Calculated properties

Formula & Symmetry & Method & Largest sphere-integrated spin magnetic moment [μB] \\
\hline
Cu$_4$Pd$_5$Mn & P4/mmm & r2SCAN meta-GGA & 4.13 \\